First-principles data

Zr2TaN3 (P63/mmc, No. 194) by DFT (r2SCAN) → total spin moment 0.00 μB per formula unit
ThZnAsN (R-3m, No. 166) by DFT (r2SCAN) → total spin moment 0.00 μB per formula unit
HoOsIrP2 (P4/nmm, No. 129) by DFT (r2SCAN) (remark: 4f moments left out) → total spin moment 0.00 μB per formula unit
Hg3TeCl4 (P3, No. 143) by DFT (PBE) → total spin moment 0.00 μB per formula unit
TlCd4O5 (R-3m) by DFT (r2SCAN) → total spin moment 0.00 μB per formula unit
manganese(IV) oxide (MnO2) (Pnnm, No. 58) by r2SCAN+U → total spin moment 0.00 μB per formula unit
HfNbO3N (P-1) by DFT (r2SCAN) → total spin moment 0.00 μB per formula unit
BaMg2BiSb (P3m1) by hybrid DFT (HSE06) → total spin moment 0.00 μB per formula unit
K3AgCO3 (P63/mmc, No. 194) by DFT (r2SCAN) (remark: the magnetic order is undecided) → total spin moment 0.55 μB per formula unit
Cs2NiFeO4 (I-4, No. 82) by r2SCAN+U → total spin moment 8.0 μB per formula unit
CuHgO2 (P21/c, No. 14) by DFT (r2SCAN) → total spin moment 0.00 μB per formula unit
AlTiTaO6 (P42nm, No. 102) by BEEF-vdW → total spin moment 0.00 μB per formula unit
Pb3Ta2Sb2O13 (Cm, No. 8) by DFT (r2SCAN) → total spin moment 0.00 μB per formula unit
LaCoGe (P4/nmm, No. 129) by BEEF-vdW (remark: other calculations of this phase find no net moment) → total spin moment 0.68 μB per formula unit
VCuZn6 (Amm2, No. 38) by DFT (r2SCAN) → total spin moment 0.00 μB per formula unit
Ag2CuPTe4 (Pmn21, No. 31) by HSEsol → total spin moment 0.00 μB per formula unit